{"compound": "trigonal In7Sn2", "space_group": "P-31m", "method": "HSE12s+SOC", "cell volume V [Å³]": 240.7, "number of formula units Z": 1}
{"compound": "trigonal MgZn5O6", "space_group": "P3m1", "method": "rigid-ion Morse (force field)", "cell volume V [Å³]": 140.4, "number of formula units Z": 1}
{"compound": "tetragonal SiTi", "space_group": "I-4m2", "method": "PET-OMAD-S (machine-learned potential)", "cell volume V [Å³]": 61.95, "number of atoms in the cell": 4}
{"compound": "rhombohedral SrAl2SnO6", "space_group": "R32", "method": "DFT-LDA", "cell volume V (hexagonal axes, 30 atoms) [Å³]": 303.1}
{"compound": "hexagonal TaRhGa", "space_group": "P63/mmc", "method": "r2SCAN+rVV10", "cell volume V [Å³]": 89.46, "number of atoms in the cell": 6}
{"compound": "orthorhombic AlB4N5", "space_group": "Imm2", "method": "DFT (PBEsol)", "cell volume V [Å³]": 133.7, "number of formula units Z": 2, "volume per atom [Å³]": 6.687}
{"compound": "tetragonal YPtGa3", "space_group": "I-4m2", "method": "WC", "cell volume V (10 atoms) [Å³]": 179.9}
{"compound": "Na2BrF", "space_group": "P4/mmm", "method": "DFT (PBEsol)", "cell volume V [Å³]": 82.26, "number of atoms in the cell": 4, "volume per atom [Å³]": 20.57}
{"compound": "TcOF2", "space_group": "Cc", "method": "DFT (r2SCAN)", "cell volume V [Å³]": 206.2, "number of formula units Z": 4}
{"compound": "cubic LiIrNiGa", "space_group": "F-43m", "method": "HSEsol", "cell volume V [Å³]": 188.9, "number of atoms in the cell": 16}
{"compound": "trigonal NaZr3Te6", "space_group": "P-3m1", "method": "rev-vdW-DF2", "cell volume V (Z = 1) [Å³]": 290.8, "volume per atom [Å³]": 29.08}
{"compound": "K2Zn(CN)4", "space_group": "Fd-3m", "method": "optB86b-vdW", "cell volume V (88 atoms) [Å³]": 1942}
{"compound": "triclinic LiAu2Br5", "space_group": "P1", "method": "r2SCAN+rVV10", "cell volume V [Å³]": 237.0, "number of atoms in the cell": 8, "volume per atom [Å³]": 29.62}
{"compound": "NaInO2", "space_group": "P63/mmc", "method": "BEEF-vdW", "cell volume V (Z = 2) [Å³]": 105.4}
{"compound": "tetragonal Rb3AuBr2", "space_group": "I4/mmm", "method": "DFT (PBEsol)", "cell volume V [Å³]": 483.9, "number of formula units Z": 2, "volume per atom [Å³]": 40.32}
{"compound": "tetragonal La2IrPt3Al4", "space_group": "P-4m2", "method": "DFT (r2SCAN)", "cell volume V (Z = 1) [Å³]": 192.3}
{"compound": "rhombohedral CaCN2", "space_group": "R-3m", "method": "PET-MAD-S 1.6 (machine-learned potential)", "cell volume V (hexagonal axes) [Å³]": 175.9, "number of atoms in the cell": 12}
{"compound": "monoclinic AuCuIn2Sn4", "space_group": "P2/m", "method": "DFT (r2SCAN)", "cell volume V [Å³]": 199.6, "number of atoms in the cell": 8}
{"compound": "monoclinic Ba2Ag2Zn4GaPb", "space_group": "C2", "method": "DFT (r2SCAN)", "cell volume V [Å³]": 479.7, "number of atoms in the cell": 20}
{"compound": "monoclinic Hg4SSe3", "space_group": "Cm", "method": "DFT (r2SCAN)", "cell volume V [Å³]": 458.7, "number of formula units Z": 2}
{"compound": "orthorhombic LiFeBr4", "space_group": "Cmmm", "method": "hybrid DFT (HSE06)", "cell volume V [Å³]": 331.4, "number of atoms in the cell": 12}
{"compound": "monoclinic Ag40GaSb7S32", "space_group": "Cm", "method": "r2SCANh", "cell volume V [Å³]": 3427, "number of formula units Z": 2}
{"compound": "orthorhombic LuCoC2", "space_group": "Amm2", "method": "hybrid DFT (HSE06)", "cell volume V [Å³]": 90.24, "number of atoms in the cell": 8}
{"compound": "monoclinic Sr2BiSbO4BrCl", "space_group": "Pm", "method": "DFT (r2SCAN)", "cell volume V [Å³]": 222.5, "number of atoms in the cell": 10}
{"compound": "cubic GaB3P4", "space_group": "P-43m", "method": "DFT (PBEsol)", "cell volume V (8 atoms) [Å³]": 108.0}
{"compound": "cubic Ba", "space_group": "Fm-3m", "method": "DFT (PBEsol)", "cell volume V (4 atoms) [Å³]": 233.2, "volume per atom [Å³]": 58.31}
{"compound": "triclinic Cu2Al2Se2TeS", "space_group": "P1", "method": "PET-OMat-S (machine-learned potential)", "cell volume V (8 atoms) [Å³]": 180.4}
{"compound": "Ba3CaO4", "space_group": "Cmmm", "method": "DFT (r2SCAN)", "cell volume V [Å³]": 311.0, "number of formula units Z": 2}
{"compound": "tetragonal TlAlF4", "space_group": "P4/mmm", "method": "DFT-LDA", "cell volume V [Å³]": 79.57, "number of formula units Z": 1, "volume per atom [Å³]": 13.26}
{"compound": "AgGaTe2", "space_group": "I-42d", "method": "DFT (PBE)", "cell volume V [Å³]": 516.2, "number of atoms in the cell": 16}
{"compound": "Mn6IrCo", "space_group": "P4/mmm", "method": "DFT (PBEsol)", "cell volume V (8 atoms) [Å³]": 86.36}
{"compound": "PtGeO2", "space_group": "P4mm", "method": "rev-vdW-DF2", "cell volume V [Å³]": 55.78, "number of atoms in the cell": 4}